Calculated properties

CaGeTe2 (R-3m) by r²SCAN => volume of the conventional unit cell (hexagonal axes) 359.3 Å³, number of formula units Z 3, volume per atom 29.94 Å³